Calculated properties

Crystal & Symmetry & Method & Result \\
\hline
NbVSi & Pnma & DFT (r2SCAN) & ε$_{2}$^inter(3 eV) 19; ε$_{2}$^inter(5 eV) 9.2 \\
Cu$_{5}$SiSb & P4/mmm & DFT (r2SCAN) & ε$_{2}$^inter(0.5 eV) 36; ε$_{2}$^inter(0.75 eV) 21; ε$_{2}$^inter(1 eV) 9.8; ε$_{2}$^inter(1.25 eV) 6.7; ε$_{2}$^inter(1.5 eV) 5.4; ε$_{2}$^inter(2 eV) 8.9 \\
Pd$_{3}$Ag$_{2}$Ga$_{8}$ & P2/m & DFT (r2SCAN) & ε$_{2}$^inter(0.5 eV) 99; ε$_{2}$^inter(0.75 eV) 75; ε$_{2}$^inter(1 eV) 50; ε$_{2}$^inter(1.25 eV) 35; ε$_{2}$^inter(1.5 eV) 28; ε$_{2}$^inter(2 eV) 23 \\
Ni$_{2}$Al & C2/m & DFT (r2SCAN) & ε$_{2}$^inter(0.5 eV) 50; ε$_{2}$^inter(0.75 eV) 41; ε$_{2}$^inter(1 eV) 36; ε$_{2}$^inter(1.25 eV) 36; ε$_{2}$^inter(1.5 eV) 27; ε$_{2}$^inter(2 eV) 18 \\
La$_{2}$NiRh$_{3}$ & R$\bar{3}$m & DFT (r2SCAN) & ε$_{2}$^inter(3 eV) 19; ε$_{2}$^inter(5 eV) 9.5 \\
ZrTi$_{4}$N$_{6}$ & Cmcm & DFT (r2SCAN) & ε$_{2}$^inter(3 eV) 8.6; ε$_{2}$^inter(5 eV) 9.4 \\
HfIrAl & Cmcm & DFT (r2SCAN) & ε$_{2}$^inter(3 eV) 11; ε$_{2}$^inter(5 eV) 11 \\
RbPbMoO$_{5}$ & C2/c & DFT (r2SCAN) & ε$_{2}$^inter(0.5 eV) 4.6; ε$_{2}$^inter(0.75 eV) 0.77; ε$_{2}$^inter(1 eV) 0.26; ε$_{2}$^inter(1.25 eV) 0.12; ε$_{2}$^inter(1.5 eV) 0.07; ε$_{2}$^inter(2 eV) 0.05 \\